AsSBr [#11] by BEEF-vdW -> unit cell volume (6 atoms) 170.6 Å³
Zn₃Ti₂Se₃S₄ [#147] by r2SCAN meta-GGA -> volume of the conventional unit cell 552.7 Å³, number of atoms in the cell 24
Pt2AgNiSi4 [Pm] by r2SCAN meta-GGA -> conventional cell volume (Z = 1) 118.0 Å³, volume per atom 14.75 Å³
Cs₂MoNaF₆ [#225] by PET-OMat-S (machine-learned potential) -> unit cell volume (40 atoms) 737.2 Å³, volume per atom 18.43 Å³
Zr₂WV₃ [#166] by r2SCAN meta-GGA -> unit cell volume (hexagonal axes) 305.5 Å³, number of atoms in the cell 18
Zr₂Ti₆Tc [#162] by r2SCAN meta-GGA -> conventional cell volume 164.6 Å³, number of atoms in the cell 9
cubic titanium disulfide [#227] by DFT (PBE) -> unit-cell volume 949.4 Å³, number of atoms in the cell 48, volume per atom 19.78 Å³
Ni(ClO₃)₂ (nickel chlorate) [#205] by r²SCAN+U -> unit cell volume (36 atoms) 493.9 Å³
ZrTeClI [#160] by rVV10 -> unit cell volume (hexagonal axes) 371.1 Å³, number of atoms in the cell 12
Y₂Ga₃Ge [#25] by r2SCAN meta-GGA -> unit-cell volume (6 atoms) 123.3 Å³, volume per atom 20.55 Å³
Zn₂SeS [#186] by r2SCAN meta-GGA -> volume of the conventional unit cell 169.0 Å³, number of formula units Z 2
Cu₂HgSiSe₄ [#82] by PBE+D3 -> volume of the unit cell (16 atoms) 369.4 Å³, volume per atom 23.09 Å³
LiNbO₃ (lithium niobate) [#12] by PET-OMat-S (machine-learned potential) -> unit cell volume (20 atoms) 260.0 Å³
KNbO₃ (potassium niobate) [#38] by DFT (PBEsol) -> conventional cell volume (Z = 2) 128.2 Å³
ReO2I2 [P4/mmm] by r²SCAN+rVV10 -> cell volume V (Z = 1) 127.3 Å³
Zn₂Sc₃AlO₈ [#166] by PET-MAD-S 1.6 (machine-learned potential) -> unit cell volume (hexagonal axes, Z = 3) 472.1 Å³
ScAlN2 [P-4m2] by PET-OMat-S (machine-learned potential) -> cell volume (4 atoms) 50.34 Å³
Ni (nickel) [#229] by DFT (PBEsol) -> unit-cell volume (2 atoms) 20.98 Å³
Ti4Pd3Au [Pm] by MACE-MPA-0 (machine-learned potential) -> conventional cell volume (8 atoms) 129.0 Å³, volume per atom 16.13 Å³
marcasite ruthenium diphosphide by r2SCAN meta-GGA -> volume of the unit cell (6 atoms) 87.42 Å³, volume per atom 14.57 Å³
TaMo₃ [#51] by SevenNet-l3i5 (machine-learned potential) -> unit cell volume (8 atoms) 130.9 Å³
Fe2AlO4 [I-4m2] by r²SCAN+U -> unit cell volume (28 atoms) 285.3 Å³
GeSi2C2Sn [Cm] by optB88-vdW -> cell volume 188.0 Å³, number of formula units Z 2
Mg₃Sc₂Ru [#123] by DFT-LDA -> volume of the unit cell (6 atoms) 118.8 Å³